Simulation summary

With r2SCAN meta-GGA, we obtain for tetragonal VCrIr2 (space group P4/mmm) a bare conduction-electron plasma energy E_p of 3.98 eV, a smallest principal value of unscreened ħω_p of 3.84 eV, a ħω of the lowest plasmon of 12.48 eV, a negative of the ratio of the real to the imaginary part of the permittivity at 633 nm of 0.08, an α_s (opaque sample) of 33 % and a VLT (10 nm film) of 11 %.
With r2SCAN meta-GGA, we obtain for monoclinic Nb2W3Mo6 (space group C2/m) a bare conduction-electron plasma energy E_p of 6.95 eV, a smallest principal value of unscreened ħω_p of 6.49 eV, a ħω of the lowest plasmon of 10.92 eV, a negative of the ratio of the real to the imaginary part of the permittivity at 633 nm of 0.11, an α_s (opaque sample) of 34 % and a VLT (10 nm film) of 16 %.
With r2SCAN meta-GGA, we obtain for monoclinic Ca2PtSn (space group P21/m) a bare conduction-electron plasma energy E_p of 2.38 eV, a smallest principal value of unscreened ħω_p of 1.06 eV, a ħω of the lowest plasmon of 10.93 eV, a negative of the ratio of the real to the imaginary part of the permittivity at 633 nm of 0.23, an α_s (opaque sample) of 50 % and a VLT (10 nm film) of 46 %.
With r2SCAN meta-GGA, we obtain for hexagonal ScAgAl (space group P63/mmc) a bare conduction-electron plasma energy E_p of 5.08 eV, a smallest principal value of unscreened ħω_p of 4.07 eV, a ħω of the lowest plasmon of 6.56 eV, a negative of the ratio of the real to the imaginary part of the permittivity at 633 nm of 0.57, an α_s (opaque sample) of 43 % and a VLT (10 nm film) of 42 %.